Computed values

When Ba3Pd4In7 in C2/m is calculated with r2SCAN meta-GGA, the average Bader volume per Ba atom is 26.1 Å3, the average Bader volume per Pd atom is 25.5 Å3 and the average Bader volume per In atom is 24.9 Å3.
When PtMgTeO₆ in P3̄1c, No. 163 is calculated with r2SCAN meta-GGA, the average Bader volume per Mg atom is 5.1 Å3, the average Bader volume per Pt atom is 12.4 Å3, the average Bader volume per Te atom is 8.6 Å3 and the average Bader volume per O atom is 12.7 Å3.